## RbPaO3 (space group R-3m)
DFT-HSE06 results
calculated smallest direct gap: 4.72 eV